First-principles data

According to r²SCAN, Y6As3P2Se (C2/m) has an energy above hull of 9 meV/atom, a cohesive energy of 5.47 eV/atom, a states at Fermi level of 0.16 per eV per atom, an unenhanced Sommerfeld coefficient of 4.6 mJ/(mol K²) and a density of 5.20 g/cm³.
At the r²SCAN level, Au4Pt (I4/m) shows an energy above hull of 22 meV/atom, a cohesive energy of 3.85 eV/atom, a states at Fermi level of 0.30 per eV per atom, an unenhanced Sommerfeld coefficient of 3.60 mJ/(mol K²), a density of 19.2 g/cm³ and a formation energy with spin-orbit coupling of 0.020 eV/atom.